Computed values

monoclinic AlNbO4 (space group C2/m) (start: r²SCAN) was studied in G₀W₀@r2SCAN, where its least direct gap by G0W0 from r2SCAN equals 6.22 eV and its excess of the least direct gap over the band gap by G0W0 from r2SCAN equals 0.22 eV. Within r2SCAN+rVV10 and r2SCAN, Cu2BeSiTe4 (space group I-42m) is found to have an electron Frohlich coupling of 0.090, an electron polaron binding of 3.7 meV, an electron polaron mass of 0.27 m_e, a hole Frohlich coupling of 0.107, a hole polaron binding of 4.4 meV and a hole polaron mass of 0.32 m_e.